crystal, space group, functional, result
SnI4, P-43m, r2SCAN+rVV10, avg. Bader charge (Sn) 1.29 e; avg. Bader charge (I) -0.32 e
Ba8Bi3PBr4, #166, r2SCAN+rVV10, avg. Bader charge (Ba) 1.35 e; avg. Bader charge (Bi) -1.78 e; avg. Bader charge (P) -1.93 e; avg. Bader charge (Br) -0.87 e